Simulation summary

When Sr2Ag2Sn in No. 127 is calculated with r2SCAN, the color coordinate L* is 78, the CIELAB a* is 5, the b* coordinate in CIELAB colour space is 4 and the CIELAB chroma C* is 7. When Y4ScAl5 in P4/mmm is calculated with r2SCAN, the g(EF) is 0.34 per eV per atom. When HgZnCdSe3 in Cc is calculated with Stillinger-Weber (force field), the Hill shear modulus is 25.76 GPa, the Hill-averaged Young's modulus is 67.15 GPa, the highest Gamma-point phonon wavenumber of the calculated cell is 309.9 1/cm, the formation energy referenced to the Cc phases of HgZn2Se3 and HgCd2Se3 is 3.855 meV atom⁻¹, the Poisson's ratio (Voigt–Reuss–Hill average) is 0.303 and the longitudinal wave velocity of the polycrystalline aggregate is 3.740 km s⁻¹. When CaMgZnF6 in No. 163 is calculated with r2SCAN, the αe is 3.92, the conduction-band polaron binding energy is 222 meV, the conduction-band polaron mass is 1.4 m_0 and the average LO phonon energy is 54 meV. When an O self-interstitial in LaVO4 in No. 14 is calculated with HSE06 (remark: further charges may be stable), the transition level (2+/0) above Ev is 1.00 eV, the transition level (2+/0) below Ec is 4.15 eV, the transition level (0/2-) above Ev is 3.22 eV and the transition level (0/2-) below Ec is 1.93 eV. When Ba2Au2HgH6 in No. 12 is calculated with r2SCAN, the energy above hull (E_hull) is 50 meV atom⁻¹, the E_coh is 2.67 eV per atom, the mass per unit volume is 7.39 g cm⁻³ and the energy of formation including the spin-orbit interaction is -0.361 eV per atom. We ran r2SCAN on MgCu2-type YbFe2 (remark: metallic, and in good metals electrons carry most of the heat) and found that its B/G ratio is 2.06, its speed of longitudinal sound waves is 3.52 km s⁻¹, its speed of sound (transverse waves) is 1.91 km s⁻¹, its vm is 2.13 km s⁻¹, its Debye temperature is 249 K and its minimal lattice thermal conductivity (k_min) is 0.63 W/m·K. When Y5Ir2Ag2 in No. 64 is calculated with r2SCAN, the electronic density of states N(EF) with SO coupling is 0.83 per eV per atom. We ran HSE06 + SOC on In0.125Ga0.875Sb/GaSb on In0.125Ga0.875Sb(001) and found that its Ec(GaSb) - Ec(In0.125Ga0.875Sb) is 0.0831 eV, its Ev(In0.125Ga0.875Sb) - Ev(GaSb) is -0.0219 eV, its calculated band gap Eg of In0.125Ga0.875Sb is 0.416 eV and its calculated band gap Eg of GaSb is 0.477 eV. When FrMgGaF6 in Imma is calculated with r2SCAN, the ⟨V_Bader⟩(Fr) is 39.5 Å³, the ⟨V_Bader⟩(Mg) is 4.5 Å³, the ⟨V_Bader⟩(Ga) is 6.4 Å³ and the ⟨V_Bader⟩(F) is 14.3 Å³. We ran r2SCAN on Li2PbSiSe2S2 in No. 5 and found that its VB1–VB2 splitting is 0.26 eV. We ran r2SCAN on KPtGe2 in Cmcm and found that its resistivity–mean free path product along the worst axis is 36.8 ×10⁻¹⁶ Ω m². When MgSiO3 post-perovskite in No. 63 (+3.38% [010]/[100] shear strain) is calculated with r2SCAN, the lowest zone-center optical phonon frequency (negative if imaginary) is 202.2 1/cm. When Y2MgPt3Ga4 in No. 115 is calculated with r2SCAN, the stiffness matrix element C11 is 129 GPa, the stiffness matrix element C12 is 105 GPa, the stiffness matrix element C13 is 108 GPa, the stiffness matrix element C33 is 168 GPa, the stiffness matrix element C44 is 46.5 GPa and the stiffness matrix element C66 is 36.3 GPa. When TiW in No. 11 is calculated with r2SCAN, the stiffness matrix element C46 is 0.0 GPa. We ran r2SCAN on Ba2PtZn7 in No. 115 and found that its absorptive part of the interband relative permittivity at 3 eV is 6.8 and its absorptive part of the interband relative permittivity at 5 eV is 4.9. We ran r2SCAN on CaLaGa in No. 194 and found that its Vzz(Ca) is -0.12 ×10²¹ V/m², its quadrupole asymmetry parameter for calcium is 0.00, its absolute value of the nuclear quadrupole coupling constant of calcium is 0.115 MHz, its highest pure quadrupole resonance frequency of calcium is 0.025 MHz, its Vzz(La) is -5.55 ×10²¹ V/m² and its quadrupole asymmetry parameter for lanthanum is 0.00. We ran r²SCAN+rVV10 on RbLiHfSe3 in Cmcm and found that its absolute value of the nuclear quadrupole coupling constant of lithium is 0.020 MHz, its highest pure quadrupole resonance frequency of lithium is 0.010 MHz, its Vzz(Hf) is 7.04 ×10²¹ V/m², its quadrupole asymmetry parameter for hafnium is 0.10, its absolute value of the nuclear quadrupole coupling constant of hafnium is 574 MHz and its highest pure quadrupole resonance frequency of hafnium is 123 MHz. When p-type carriers in Zr3N4 in No. 62 is calculated with HSE06 + SOC, the Seebeck coefficient S at T = 600 K and doping concentration 1e+18 cm⁻³ is 572 μV K⁻¹, the Seebeck coefficient S at T = 600 K and doping concentration 1e+19 cm⁻³ is 376 μV K⁻¹, the Seebeck coefficient S at T = 600 K and doping concentration 1e+20 cm⁻³ is 194 μV K⁻¹ and the Seebeck coefficient S at T = 600 K and doping concentration 1e+21 cm⁻³ is 76 μV K⁻¹. We ran HSE06 on ZrSiC2 in No. 186 and found that its calculated lowest direct band-gap energy E_dir is 1.262 eV. When TaNbWMn in No. 99 is calculated with r2SCAN (remark: metallic, and in good metals electrons carry most of the heat), the B/G ratio is 2.78, the speed of longitudinal sound waves is 5.14 km s⁻¹, the speed of sound (transverse waves) is 2.53 km s⁻¹, the vm is 2.84 km s⁻¹, the Debye temperature is 339 K and the minimal lattice thermal conductivity (k_min) is 0.91 W/m·K. When Mg2Mn2Ta2O9 in P-3c1 (at 300 K) is calculated with r²SCAN+U, the upper cut-off frequency enclosing 50% of the integrated spectral thermal conductivity κ(ω) is 61 1/cm and the upper cut-off frequency enclosing 90% of the integrated spectral thermal conductivity κ(ω) is 120 1/cm. When Mg4Ag3Sn in R-3m is calculated with LDA (remark: doubtful: it includes the strain energy of another functional's geometry), the ΔEf is -0.23 eV per atom. We ran r²SCAN shifted to the HSE06 gap on KGeH3 in No. 62 and found that its refractive index extrapolated to infinite wavelength is 1.91, its ε_inf is 3.64, its index of refraction at 589 nm is 2.00, its long-wavelength birefringence is 0.026, its double refraction for 589 nm light is 0.036 and its Abbe number Vd is 13.